We ran r²SCAN on Sc3PdGaAl2Ge2 (Amm2) and found that its E_f is -0.82 eV atom⁻¹.
When SrPd9Pt3 (C2/m) is calculated with r²SCAN, the E_f is -0.20 eV atom⁻¹.
We ran DFT-LDA on the Co-Pt-Ni compound CoPt3Ni3 (R3m) (remark: doubtful: it includes the strain energy of another functional's geometry) and found that its E_f is 0.05 eV atom⁻¹.
When Li2Al2SeTe3 (C2) is calculated with GGA-PBEsol, the E_f is -0.76 eV atom⁻¹.
We ran r²SCAN on barium silver oxide (Ba4Ag2O) (P21/m) and found that its E_f is -0.91 eV atom⁻¹.
We ran r²SCAN on Zn6O(BO3)3(OH) (R3c) and found that its E_f is -1.95 eV atom⁻¹.
We ran r²SCAN on the Ti-Mo compound TiMo3 (Immm) and found that its E_f is -0.14 eV atom⁻¹.
We ran r²SCAN+rVV10 on potassium zinc selenide (K2ZnSe2) (Ibam) and found that its E_f is -1.23 eV atom⁻¹.
We ran r²SCAN on magnesium tungsten oxide (Mg3WO6) (R-3) and found that its E_f is -2.77 eV atom⁻¹.
We ran r²SCAN on PtAgIn4 (P4/mmm) and found that its E_f is -0.33 eV atom⁻¹.
When the U-Mn-Al compound UMn4Al8 (I4/mmm) is calculated with r²SCAN, the E_f is -0.31 eV atom⁻¹.
We ran r²SCAN on copper gallium aluminum sulfide (Cu2GaAlS4) (I-4) and found that its E_f is -0.84 eV atom⁻¹.